Calculated properties

r2SCAN+U predicts that Sr₂Co(BO₃)₂ (C2/m) has a shear modulus of 49.2 GPa, a Young's modulus of 129 GPa, a Poisson ratio of 0.31, a density of 4.65 g/cm³, a hydrostatic bulk modulus of 106 GPa and a universal anisotropy index of 1.5.
r²SCAN gives TaPt₆Ag (P4/mmm) a shear modulus of 83.2 GPa, a Young's modulus of 224 GPa, a Poisson ratio of 0.35, a density of 19.4 g/cm³, a hydrostatic bulk modulus of 244 GPa and a universal anisotropy index of 0.30.
r²SCAN gives Fe₂Co₃ (I4/mmm) a shear modulus of 121 GPa, a Young's modulus of 303 GPa, a Poisson ratio of 0.25, a density of 8.48 g/cm³, a hydrostatic bulk modulus of 202 GPa and a universal anisotropy index of 0.44.
r²SCAN gives CoAl₃₂N₃₁ (P-43m) a shear modulus of 122 GPa and a Young's modulus of 304 GPa.
r²SCAN predicts that LaNiCuGaSn (P4/nmm) has a shear modulus of 30.5 GPa, a Young's modulus of 82.9 GPa, a Poisson ratio of 0.36, a density of 7.70 g/cm³, a hydrostatic bulk modulus of 97.2 GPa and a universal anisotropy index of 0.95.
r²SCAN predicts that Ca₃Hf₂TaN₆ (C2/m) has a shear modulus of 148 GPa, a Young's modulus of 353 GPa, a Poisson ratio of 0.19, a density of 8.14 g/cm³, a hydrostatic bulk modulus of 192 GPa and a universal anisotropy index of 0.05.
r²SCAN predicts that Pd₂CuGa (I4/mmm) has a shear modulus of 59.6 GPa, a Young's modulus of 160 GPa, a Poisson ratio of 0.35, a density of 10.5 g/cm³, a hydrostatic bulk modulus of 175 GPa and a universal anisotropy index of 1.0.
r²SCAN predicts that cubic cesium lithium molybdate has a shear modulus of 13.7 GPa, a Young's modulus of 36.5 GPa, a Poisson ratio of 0.33, a density of 3.34 g/cm³, a hydrostatic bulk modulus of 36.6 GPa and a universal anisotropy index of 1.1.
r²SCAN gives Sc₂CS (R-3m) a shear modulus of 98.3 GPa, a Young's modulus of 236 GPa, a Poisson ratio of 0.20, a density of 3.65 g/cm³, a hydrostatic bulk modulus of 132 GPa and a universal anisotropy index of 0.03.
r²SCAN gives CaCu₃Al₂ (Cmmm) a shear modulus of 55.2 GPa, a Young's modulus of 139 GPa, a Poisson ratio of 0.25, a density of 4.91 g/cm³, a hydrostatic bulk modulus of 93.3 GPa and a universal anisotropy index of 0.16.
r2SCAN+rVV10 gives PtSeS (C2/m) a shear modulus of 23.7 GPa, a Young's modulus of 60.5 GPa, a Poisson ratio of 0.27, a density of 7.93 g/cm³, a hydrostatic bulk modulus of 31.3 GPa and a universal anisotropy index of 6.3.
r²SCAN predicts that WC-type chromium monocarbide (P-6m2) has a shear modulus of 256 GPa and a Young's modulus of 622 GPa.
r2SCAN+rVV10 gives InSb2Se (Pm) a shear modulus of 19.7 GPa, a Young's modulus of 50.7 GPa, a Poisson ratio of 0.29, a density of 6.37 g/cm³, a hydrostatic bulk modulus of 37.9 GPa and a universal anisotropy index of 1.2.
r²SCAN gives Pt₃Sn₂Sb (Cmcm) a shear modulus of 45.4 GPa, a Young's modulus of 123 GPa, a Poisson ratio of 0.36, a density of 12.8 g/cm³, a hydrostatic bulk modulus of 143 GPa and a universal anisotropy index of 0.88.
r2SCAN+D4 predicts that Te₆S₃O₂₀ (Pm) has a shear modulus of 20 GPa and a Young's modulus of 51 GPa.
r²SCAN gives Pd₂₀Ag₃P₆ (Fm-3m) a shear modulus of 40.1 GPa, a Young's modulus of 111 GPa, a Poisson ratio of 0.39, a density of 10.1 g/cm³, a hydrostatic bulk modulus of 168 GPa and a universal anisotropy index of 0.04.
r²SCAN predicts that BaAc₂BeS₅ (I4/mcm) has a shear modulus of 38.6 GPa, a Young's modulus of 96.3 GPa, a Poisson ratio of 0.25, a density of 5.70 g/cm³, a hydrostatic bulk modulus of 63.8 GPa and a universal anisotropy index of 0.07.
r²SCAN gives LuBeCrO₄ (Pnma) a shear modulus of 89 GPa and a Young's modulus of 232 GPa.
r²SCAN predicts that NdBiHf2O7 (Cc) has a shear modulus of 76 GPa and a Young's modulus of 185 GPa.
r²SCAN gives Ti₂Ge (P-62m) a shear modulus of 80.9 GPa, a Young's modulus of 204 GPa, a Poisson ratio of 0.26, a density of 5.74 g/cm³, a hydrostatic bulk modulus of 140 GPa and a universal anisotropy index of 0.22.
r²SCAN gives Sr₂InF₇ (P2₁/c) a shear modulus of 36.2 GPa, a Young's modulus of 93.5 GPa, a Poisson ratio of 0.29, a density of 5.04 g/cm³, a hydrostatic bulk modulus of 72.6 GPa and a universal anisotropy index of 0.28.
r²SCAN gives FeIr₄Zn₂Sn (P4/mmm) a shear modulus of 97.7 GPa, a Young's modulus of 257 GPa, a Poisson ratio of 0.32, a density of 15.5 g/cm³, a hydrostatic bulk modulus of 235 GPa and a universal anisotropy index of 0.50.
r²SCAN predicts that Li₂Mn₃Ga₂Te₈ (P-4) has a shear modulus of 7 GPa and a Young's modulus of 20 GPa.
r²SCAN predicts that ZrTaCu (P4/nmm) has a shear modulus of 53.3 GPa, a Young's modulus of 142 GPa, a Poisson ratio of 0.33, a density of 10.6 g/cm³, a hydrostatic bulk modulus of 143 GPa and a universal anisotropy index of 0.16.
r²SCAN gives Nd₃Ni₄As₄ (Immm) a shear modulus of 63 GPa and a Young's modulus of 160 GPa.
r²SCAN gives LaRh3Zn2 (P6/mmm) a shear modulus of 61.5 GPa, a Young's modulus of 162 GPa, a Poisson ratio of 0.32, a density of 9.30 g/cm³, a hydrostatic bulk modulus of 146 GPa and a universal anisotropy index of 0.06.
r²SCAN predicts that CaPd(PO₄)₂ (P-3) has a shear modulus of 40.9 GPa, a Young's modulus of 103 GPa, a Poisson ratio of 0.26, a density of 4.07 g/cm³, a hydrostatic bulk modulus of 72.1 GPa and a universal anisotropy index of 0.34.
r²SCAN gives SrPdSn₂Si (I4mm) a shear modulus of 30.4 GPa, a Young's modulus of 80.0 GPa, a Poisson ratio of 0.32, a density of 6.50 g/cm³, a hydrostatic bulk modulus of 72.0 GPa and a universal anisotropy index of 0.19.
r²SCAN predicts that Mg₄NiAg₃ (P4/mmm) has a shear modulus of 32.7 GPa, a Young's modulus of 85.7 GPa, a Poisson ratio of 0.31, a density of 5.88 g/cm³, a hydrostatic bulk modulus of 75.9 GPa and a universal anisotropy index of 3.0.
r2SCAN+rVV10 gives W2MoTe6 (Cm) a shear modulus of 28 GPa and a Young's modulus of 67 GPa.
r²SCAN gives Sc₄Rh₂ZnGa (R-3m) a shear modulus of 45.2 GPa, a Young's modulus of 120 GPa, a Poisson ratio of 0.33, a density of 6.16 g/cm³, a hydrostatic bulk modulus of 115 GPa and a universal anisotropy index of 0.13.
r²SCAN predicts that MgZrRuSn (F-43m) has a shear modulus of 50.2 GPa, a Young's modulus of 134 GPa, a Poisson ratio of 0.34, a density of 7.82 g/cm³, a hydrostatic bulk modulus of 137 GPa and a universal anisotropy index of 2.5.